Calculated properties

Q: What does G0W0@r²SCAN give for MgAl$_2$Se$_2$S$_2$ in R$\bar{3}$m?
A: The onset of fast impact ionization (II) by conduction electrons in one-shot GW is 8.29 eV, the calculated G0W0 band gap used for the impact ionization rates is 4.08 eV, the G0W0 onset energy for rapid impact ionization by hot holes is 11.8 eV and the one-shot GW lifetime of electrons 15 eV above the bottom of the conduction band is 0.69 fs.

Task: estimate the G0W0@r²SCAN result for zircon-type scandium orthoarsenate in I4$_1$/amd.
Answer: onset of fast impact ionization (II) by conduction electrons in one-shot GW 9.87 eV, calculated G0W0 band gap used for the impact ionization rates 6.98 eV, G0W0 onset energy for rapid impact ionization by hot holes 17.8 eV and one-shot GW lifetime of electrons 15 eV above the bottom of the conduction band 1.07 fs